Simulation summary

Calculations on SnGeSe₄ (P4̄2c) (for T = 300 K) with r2SCAN+rVV10 yield a median MFP of heat-carrying phonons of 21 nm, a κ-weighted median phonon speed of 1.5 km/s and a median phonon lifetime (heat-carrying modes) of 13 ps.
With r2SCAN+rVV10, we obtain for RbPbCl3 (I4mm) a theoretical density of 3.63 g/cm3 and a cohesion energy of 3.24 eV per atom.
Calculations on the 237Np Mössbauer spectrum of NaPaNpSe4 (Imma) with r2SCAN+rVV10 yield a Np Mössbauer isomer shift with respect to NpAl₂ of 22 mm/s.
Calculations on a 2D sheet of TaPtSe₃Te (Cm) (1-layer slab) with r2SCAN+D3(BJ) yield a cleaving energy of 0.42 J/m².